DFT results

formula & space group & experiment & method & remark & compression modulus [GPa] \\
\hline
MoNi$_{4}$Pd & F-43m, no. 216 & - & DFT-r2SCAN & - & 241 \\
KNaSb$_{2}$Se$_{4}$ & P2/c, no. 13 & - & r²SCAN+rVV10 & - & 22 \\
Mg$_{4}$SnTe$_{5}$ & Immm, no. 71 & - & DFT-PBEsol & - & 49 \\
Gd8Sn3O8 & C2/m & - & DFT-r2SCAN & - & 91 \\
Ca$_{2}$PtGa & P2$_{1}$/m, no. 11 & - & DFT-r2SCAN & - & 50 \\
TaMoCo & I4mm, no. 107 & - & EAM (force field) & doubtful: it relaxed to a cell whose proportions differ from the given one's by over 8% & 171 \\
V$_{4}$BeC$_{2}$ & Cmcm, no. 63 & - & DFT-r2SCAN & - & 226 \\
ZrCu$_{2}$Sn$_{2}$ & I4/mmm, no. 139 & - & DFT-HSE06 & - & 100 \\
Ni2Ge3O8 & R-3m & - & r²SCAN+U & - & 132 \\
Li2ZnSiS2Te2 & C2 & - & DFT-r2SCAN & - & 40 \\
Na$_{4}$(AsO$_{4}$)(OH) & Pnma, no. 62 & - & DFT-r2SCAN & - & 51 \\
PdTeI$_{2}$ & P-1, no. 2 & - & r²SCAN+rVV10 & - & 21 \\
KUSe$_{4}$ & C2/m, no. 12 & - & r²SCAN+rVV10 & - & 24 \\
Ti$_{8}$CuAg$_{3}$ & P4/mmm, no. 123 & - & DFT-r2SCAN & - & 124 \\
corundum-type Ti$_{2}$O$_{3}$ & - & bulk modulus 208 GPa & optB88-vdW & - & 222 \\
PtGeS$_{4}$ & P2/m, no. 10 & - & r²SCAN+rVV10 & - & 46 \\
Mn$_{4}$InSnC$_{2}$ & P-6m2, no. 187 & - & DFT-r2SCAN & - & 110 \\
AgPdF$_{4}$ & C2/m, no. 12 & - & DFT-r2SCAN & - & 69 \\
In$_{3}$Te$_{4}$ & P-43m, no. 215 & - & r²SCAN+rVV10 & - & 20 \\
Y6GeC2Se3 & C2/m & - & DFT-r2SCAN & - & 88 \\
NiPdIn$_{4}$ & P4/mmm, no. 123 & - & DFT-HSE06 & - & 89 \\
m-LaNbO$_{4}$ & - & bulk modulus 111 GPa & DFT-PBEsol & - & 127 \\
L12 YPd$_{3}$ & - & - & DFT-r2SCAN & - & 138 \\
Mg$_{6}$ZnCoO$_{8}$ & P4/mmm, no. 123 & - & r²SCAN+U & - & 173 \\